Sr3(BO3)2 [R-3c], electrons / HSE06 + SOC / maximum PF/τ at 300 K 2.9 ×10¹⁰ W/(m K² s) / maximum PF/τ at 600 K 8.1 ×10¹⁰ W/(m K² s) / maximum PF/τ at 900 K 15 ×10¹⁰ W/(m K² s)
La2YScS6 [P2_1/c], holes / r2SCAN + SOC / maximum PF/τ at 300 K 4.3 ×10¹⁰ W/(m K² s) / maximum PF/τ at 600 K 13 ×10¹⁰ W/(m K² s)
Ba2TiO4 [I4/mmm], holes / r2SCAN + SOC / maximum PF/τ at 300 K 20 ×10¹⁰ W/(m K² s) / maximum PF/τ at 600 K 43 ×10¹⁰ W/(m K² s) / maximum PF/τ at 900 K 55 ×10¹⁰ W/(m K² s)
BaNi2S4 [P21/m], holes / r2SCAN + SOC (remark: The undoped crystal's own electrons and holes change the coefficient by 10 μV/K or more up to 10¹⁸ per cm³ at 600 K and up to 10²⁰ at 900 K, and the second set's often at heavier doping and lower temperature too. Those values, of which some even have their sign reversed, hang on the gap, and on giving electrons and holes the same relaxation time. r2SCAN usually makes a gap too narrow. HSE06 gives these bands a gap of 1.95 eV) / maximum PF/τ at 300 K 8.1 ×10¹⁰ W/(m K² s) / maximum PF/τ at 600 K 13 ×10¹⁰ W/(m K² s) / maximum PF/τ at 900 K 15 ×10¹⁰ W/(m K² s)
BaSr3Ti4O12 [I4mm], electrons / r2SCAN + SOC / maximum PF/τ at 300 K 10 ×10¹⁰ W/(m K² s) / maximum PF/τ at 600 K 38 ×10¹⁰ W/(m K² s) / maximum PF/τ at 900 K 71 ×10¹⁰ W/(m K² s)
WMoTe4 [Cmm2], holes / r2SCAN + SOC (remark: The undoped crystal's own electrons and holes change the coefficient by 10 μV/K or more up to 10¹⁹ per cm³ at 900 K, and the second set's often at heavier doping and lower temperature too. Those values hang on the gap, and on giving electrons and holes the same relaxation time. r2SCAN usually makes a gap too narrow. HSE06 gives these bands a gap of 1.07 eV) / maximum PF/τ at 300 K 6.7 ×10¹⁰ W/(m K² s) / maximum PF/τ at 600 K 17 ×10¹⁰ W/(m K² s) / maximum PF/τ at 900 K 29 ×10¹⁰ W/(m K² s)
Bi2Ge2Se5 [P-3m1], electrons / r2SCAN + SOC (remark: The undoped crystal's own electrons and holes change the coefficient by 10 μV/K or more up to 10¹⁹ per cm³ at 600 K and up to 10²⁰ at 900 K, and the second set's often at heavier doping and lower temperature too. Those values, of which some even have their sign reversed, hang on the gap, and on giving electrons and holes the same relaxation time. r2SCAN usually makes a gap too narrow. HSE06 gives these bands a gap of 0.39 eV) / peak thermoelectric power factor per relaxation time at 300 K for a thermopower magnitude of 100 μV/K or more 2.1 ×10¹⁰ W/(m K² s) / peak thermoelectric power factor per relaxation time at 600 K for a thermopower magnitude of 100 μV/K or more 6.7 ×10¹⁰ W/(m K² s)
Li3AlMo2O6(AsO4)2 [P-1], holes / r2SCAN + SOC / maximum PF/τ at 300 K 9.8 ×10¹⁰ W/(m K² s) / maximum PF/τ at 900 K 20 ×10¹⁰ W/(m K² s)
ZnBe2Se3 [Cc], holes / HSE06 + SOC / peak thermoelectric power factor per relaxation time at 600 K for a thermopower magnitude of 100 μV/K or more 24 ×10¹⁰ W/(m K² s)
SrPdTeO6 [P312], holes / r2SCAN + SOC / maximum PF/τ at 300 K 7.9 ×10¹⁰ W/(m K² s) / maximum PF/τ at 600 K 14 ×10¹⁰ W/(m K² s) / maximum PF/τ at 900 K 16 ×10¹⁰ W/(m K² s)
antifluorite Mg2C, holes / r2SCAN + SOC (remark: The undoped crystal's own electrons and holes change the coefficient by 10 μV/K or more up to 10¹⁸ per cm³ at 900 K, and the second set's often at heavier doping and lower temperature too. Those values hang on the gap, and on giving electrons and holes the same relaxation time. r2SCAN usually makes a gap too narrow. HSE06 gives these bands a gap of 1.39 eV) / maximum PF/τ at 300 K 41 ×10¹⁰ W/(m K² s) / maximum PF/τ at 600 K 93 ×10¹⁰ W/(m K² s) / maximum PF/τ at 900 K 140 ×10¹⁰ W/(m K² s)
ZrSn2Se4 [Pbam], electrons / r2SCAN + SOC (remark: The undoped crystal's own electrons and holes change the coefficient by 10 μV/K or more up to 10¹⁸ per cm³ at 600 K and up to 10¹⁹ at 900 K, and the second set's often at heavier doping and lower temperature too. Those values hang on the gap, and on giving electrons and holes the same relaxation time. r2SCAN usually makes a gap too narrow. HSE06 gives these bands a gap of 0.99 eV) / maximum PF/τ at 300 K 21 ×10¹⁰ W/(m K² s) / maximum PF/τ at 600 K 33 ×10¹⁰ W/(m K² s) / maximum PF/τ at 900 K 42 ×10¹⁰ W/(m K² s)
La2YInO6 [P2_1/c], holes / HSE06 + SOC / maximum PF/τ at 300 K 19 ×10¹⁰ W/(m K² s)
SrZn(SeO4)2 [R-3], holes / HSE06 + SOC (remark: The holes are so heavy that they may hop rather than move in bands, which the calculation assumes) / maximum PF/τ at 300 K 25 ×10¹⁰ W/(m K² s) / maximum PF/τ at 600 K 30 ×10¹⁰ W/(m K² s) / maximum PF/τ at 900 K 29 ×10¹⁰ W/(m K² s)
K3PtH5 [P4/mbm], holes / r2SCAN + SOC / maximum PF/τ at 300 K 3.4 ×10¹⁰ W/(m K² s) / maximum PF/τ at 600 K 5.2 ×10¹⁰ W/(m K² s) / maximum PF/τ at 900 K 7.0 ×10¹⁰ W/(m K² s)
Ba4Nb2O9 [P6_3/m], holes / HSE06 + SOC (remark: The holes are so heavy that they may hop rather than move in bands, which the calculation assumes) / maximum PF/τ at 300 K 11 ×10¹⁰ W/(m K² s) / maximum PF/τ at 600 K 13 ×10¹⁰ W/(m K² s) / maximum PF/τ at 900 K 13 ×10¹⁰ W/(m K² s)